DFT results

HSE06 hybrid DFT gives the C_{O}–Ca_{Zr} complex in baddeleyite (O2Zr) (remark: the host may rearrange around Ca_Zr(0)) a pair binding energy (neutral pair from neutral constituents, > 0 is attractive) of 4.78 eV.

HSE06 + spin-orbit coupling predicts that n-type conduction in nickel silicide (NiSi64) (P-43m, No. 215) has a Seebeck coefficient (1e+18 cm⁻³ doping, 300 K) of -435 uV/K, a Seebeck coefficient (1e+19 cm⁻³ doping, 300 K) of -258 uV/K, a Seebeck coefficient (1e+20 cm⁻³ doping, 300 K) of -107 uV/K and a Seebeck coefficient (1e+21 cm⁻³ doping, 300 K) of -40 uV/K.

r2SCAN+rVV10 predicts that amorphous Y0.36Zr0.35La0.29ON0.45 (remark: a learned potential made the glass) has a dens. of 5.566 g/cm^3, a Young's modulus of 100.955 GPa, an average coordination number of the cations of 5.868, a mean bond length ⟨d⟩ of 2.305 angstrom and a formation energy relative to the pure elements of -3.045 eV atom⁻¹.

r2SCAN meta-GGA predicts that ordered Cd0.75Zn0.25Se0.625Te0.375 (P3m1, No. 156) has a wavenumber of the lowest-lying optical phonon at the Brillouin zone centre (negative if imaginary) of 16.15 1/cm.